compound & symmetry & functional & result \\
\hline
CaMnAgGe2 & F222 & GAM & cell volume V 426.9 Å³; number of formula units Z 4; volume per atom 21.35 Å³ \\
Sn16PoS31 & R3m & r²SCAN & cell volume V (hexagonal axes) 3470 Å³; number of atoms in the cell 144; volume per atom 24.10 Å³ \\